DFT results

| Crystal | Space group | Theory | Result |
|---|---|---|---|
| Ag5FCl4 | I4/mmm | DFT-PBEsol | cell volume V (20 atoms) 408.2 Å³ |
| NaAuTe$_2$ | P4/mbm | r2SCAN+rVV10 | cell volume V 235.5 Å³; number of formula units Z 2 |
| gray antimony (Sb) | - | DFT-PBEsol | cell volume V (hexagonal axes, 6 atoms) 179.2 Å³ |
| trigonal Te | P3121 | revTPSS | cell volume V 101.7 Å³; number of atoms in the cell 3 |
| GeYSbS$_4$ | I$\bar{4}$m2 | SevenNet-l3i5 (machine-learned potential) | cell volume V 327.4 Å³; number of atoms in the cell 14 |
| AuGe4 | Ccce | DFT (LDA) | cell volume V 365.0 Å³; number of atoms in the cell 20; volume per atom 18.25 Å³ |
| L12 PtCu$_3$ | - | DFT-HSE06 | cell volume V 51.21 Å³; number of formula units Z 1; volume per atom 12.80 Å³ |
| Ga$_6$P$_5$N | P31m | MACE-MPA-0 (machine-learned potential) | cell volume V (Z = 1) 228.9 Å³; volume per atom 19.08 Å³ |
| K5PdAgO2 | P4/mmm | DFT-r2SCAN | cell volume V (Z = 1) 261.0 Å³; volume per atom 29.00 Å³ |
| TaTiO4 | Pmmm | DFT-r2SCAN | cell volume V 135.2 Å³; number of formula units Z 2 |
| PrCu2In | Fm-3m | DFT-r2SCAN | cell volume V 311.5 Å³; number of atoms in the cell 16; volume per atom 19.47 Å³ |
| silver(II) fluoride | Pbcn | r2SCAN+rVV10 | cell volume V (Z = 8) 309.8 Å³ |
| ordered CaAl$_{0.5}$Ga$_{0.5}$NbO$_5$ | C2 | DFT-PBEsol | cell volume V (32 atoms) 406.1 Å³ |
| PdPtAg$_{10}$ | C2/m | DFT-r2SCAN | cell volume V (24 atoms) 403.7 Å³ |
| BaCd$_2$ | Imma | DFT-PBEsol | cell volume V (12 atoms) 362.4 Å³ |
| MgCdAlIn$_3$S$_8$ | R3m | DFT-PBE | cell volume V (hexagonal axes) 943.3 Å³; number of formula units Z 3; volume per atom 22.46 Å³ |
| PbSn$_4$S$_5$ | I4/mmm | DFT-PBEsol | cell volume V (Z = 2) 479.5 Å³; volume per atom 23.97 Å³ |
| Sr2MgBiP | Cmc2_1 | DFT-r2SCAN | cell volume V (Z = 4) 625.9 Å³; volume per atom 31.30 Å³ |
| TaRu$_2$Co | P4/mmm | DFT-PBEsol | cell volume V (Z = 1) 53.81 Å³; volume per atom 13.45 Å³ |
| TmDyFe6 | P63/mmc | DFT-PBE | cell volume V (16 atoms) 248.0 Å³ |
| In$_2$BP$_3$O$_{12}$ | P6$_3$/m | revPBE | cell volume V (36 atoms) 487.1 Å³; volume per atom 13.53 Å³ |
| Hg$_3$Se$_2$Br$_2$ | C2/m | DFT-r2SCAN | cell volume V (Z = 8) 1691 Å³ |
| yttrium fluorosulfide | P6$_3$mc | DFT-PBEsol | cell volume V 112.6 Å³; number of formula units Z 2 |
| magnesium metastannate | P4mm | r2SCAN+D3(BJ) | cell volume V (Z = 1) 67.65 Å³; volume per atom 13.53 Å³ |
| ordered Sn$_{0.5}$Ge$_{0.25}$Si$_{0.25}$O$_2$ | P$\bar{4}$m2 | rigid-ion Morse (force field) | cell volume V 283.0 Å³; number of atoms in the cell 12 |
| cubic elpasolite cesium sodium yttrium fluoride | - | PBE0 | cell volume V 756.4 Å³; number of formula units Z 4; volume per atom 18.91 Å³ |
| Cu$_2$GaBTe$_2$Se$_2$ | C2 | DFT-HSE06 | cell volume V (Z = 2) 353.1 Å³ |
| TlScF6 | R-3 | TM | cell volume V (hexagonal axes) 341.9 Å³; number of atoms in the cell 24; volume per atom 14.25 Å³ |
| BaSrZr$_2$S$_6$ | P$\bar{6}$m2 | SevenNet-0 (machine-learned potential) | cell volume V 254.8 Å³; number of formula units Z 1 |
| Nb$_4$GaB | Cmcm | DFT-r2SCAN | cell volume V (Z = 4) 366.0 Å³ |
| Al$_6$Si$_4$Sb | R$\bar{3}$c | DFT-r2SCAN | cell volume V (hexagonal axes, 66 atoms) 1195 Å³ |
| Ca4Cu | Pm-3m | DFT-PBEsol | cell volume V 177.2 Å³; number of atoms in the cell 5 |